Compound; Space group; Case; Method; Result
Mn₂Pd₅Si; Pbam, #55; -; r²SCAN; "electrons per atom (filled shells, Mn 3d) 5.4; band centre from the Fermi level (filled shells, Mn 3d) -3.35 eV; electrons per atom (filled shells, Pd 4d) 9.4; band centre from the Fermi level (filled shells, Pd 4d) -3.55 eV; electrons per atom (filled shells, Si 3p) 2.9; band centre from the Fermi level (filled shells, Si 3p) -4.54 eV"
Cd(H₂PO₃)₂·H₂O(010); P1̄, #2; top layer H, then O; r2SCAN+rVV10; outer atoms move out from slab middle (H) 0.09 Å